Simulation summary

formula	symmetry	functional	result
Cu4Mo5O17	P-1	r²SCAN	hull distance 1 meV atom⁻¹; E_coh 5.26 eV per atom; D_calc 5.35 g cm⁻³
Sr2OsO5	Pnma	r²SCAN	computed band gap 0.13 eV
Ga2V4O9	C2/c	r2SCAN+U	formation energy from the elements -2.38 eV per atom
Ra2Ge	Fm-3m	r²SCAN	D_calc 6.20 g cm⁻³; decomposition energy ΔEd (compound minus competing phases) 22 meV atom⁻¹; E_coh 2.72 eV per atom; Fermi-level density of states 0.07 per eV per atom